First-principles data

formula  space group  theory  result
Sb2Te3  Pnma  PET-OMAD-S+D3(BJ) (machine-learned potential)  volume of the unit cell (20 atoms) 586.9 Å³; volume per atom 29.35 Å³
yttrium scandium indium nitride YSc2InN4  Cmmm  r²SCAN  volume of the unit cell (Z = 2) 201.8 Å³; volume per atom 12.61 Å³
antiperovskite Ca3PN  Pnma  r2SCANh  volume of the unit cell 417.0 Å³; number of formula units Z 4
Fe-Ni compound FeNi3  Fm-3m  EAM (force field)  volume of the unit cell 172.7 Å³; number of atoms in the cell 16
calcium silver silicide CaAg2Si2  I4/mmm  r²SCAN  volume of the unit cell 190.5 Å³; number of formula units Z 2
Sr2InMoO5N  Cmc21  r²SCAN  volume of the unit cell 664.8 Å³; number of formula units Z 4
potassium lithium cadmium telluride KLiCdTe2  P3m1  TM  volume of the unit cell 154.9 Å³; number of atoms in the cell 5
beta-WSi2  -  WC  volume of the unit cell (9 atoms) 120.7 Å³
manganese cobalt nickel boride MnCoNi2B4  Pm  PBEsol  volume of the unit cell 62.02 Å³; number of atoms in the cell 8
magnesium platinum gallium oxide Mg2PtGaO6  R3  r²SCAN  volume of the unit cell (hexagonal axes, 30 atoms) 305.9 Å³
Fe2AuCo2NiGa2  P-4m2  SevenNet-l3i5 (machine-learned potential)  volume of the unit cell (8 atoms) 102.6 Å³
Sb2Se  P-3m1  HSE06+D3  volume of the unit cell (Z = 3) 241.9 Å³; volume per atom 26.88 Å³
lanthanum silver oxide LaAgO2  P-6m2  PBE  volume of the unit cell (Z = 1) 73.64 Å³
monoclinic TiO  -  r2SCAN+U  volume of the unit cell (Z = 10) 222.4 Å³; volume per atom 11.12 Å³
In3AlN3As  Cm  PBEsol  volume of the unit cell (16 atoms) 264.2 Å³
Sc-Zn-Ga compound Sc2Zn3Ga3  Pmmm  MS2  volume of the unit cell 129.9 Å³; number of atoms in the cell 8
Pb6MoO6(BO3)2  Cmcm  r2SCAN+rVV10  volume of the unit cell (84 atoms) 1351 Å³
calcium cobalt ruthenium boride Ca2CoRu3B4  P-4m2  r²SCAN  volume of the unit cell 148.3 Å³; number of formula units Z 1; volume per atom 14.83 Å³
NaBO2  I-42d  PBEsol  volume of the unit cell (16 atoms) 135.4 Å³; volume per atom 8.464 Å³
BaPd  P63/mmc  r²SCAN  volume of the unit cell 124.5 Å³; number of atoms in the cell 4
Ag2ZnGeS4  I-42m  LDA  volume of the unit cell 323.8 Å³; number of formula units Z 2
Pt-Ti compound PtTi2  Immm  PBEsol  volume of the unit cell (6 atoms) 96.84 Å³
samarium zirconium nitride SmZr2N3  P-3m1  r²SCAN  volume of the unit cell (6 atoms) 78.96 Å³; volume per atom 13.16 Å³
barium copper zinc germanide Ba2CuZnGe2  P-6m2  optB88-vdW  volume of the unit cell 168.3 Å³; number of formula units Z 1
B2 Mo0.5W0.5  Pm-3m  PBEsol  volume of the unit cell 30.99 Å³; number of atoms in the cell 2
Zn2SeTe  P3m1  PBEsol  volume of the unit cell 100.6 Å³; number of formula units Z 1; volume per atom 25.16 Å³
lithium scandium sulfide LiSc3S4  R-3m  r²SCAN  volume of the unit cell (hexagonal axes, Z = 3) 426.5 Å³
Tl3SbTeS2  P212121  HSE06+D3  volume of the unit cell 801.4 Å³; number of atoms in the cell 28
Al6N2P2SbAs  P1  r²SCAN  volume of the unit cell (12 atoms) 214.8 Å³; volume per atom 17.90 Å³
ordered In0.8Al0.2P0.4Sb0.6  Imm2  r²SCAN  volume of the unit cell 598.4 Å³; number of atoms in the cell 20; volume per atom 29.92 Å³
Sn3Ge2Si  I-4m2  SevenNet-0 (machine-learned potential)  volume of the unit cell (12 atoms) 349.6 Å³
Si2GeP4  P2_1/m  PET-OMAD-S (machine-learned potential)  volume of the unit cell (Z = 2) 303.6 Å³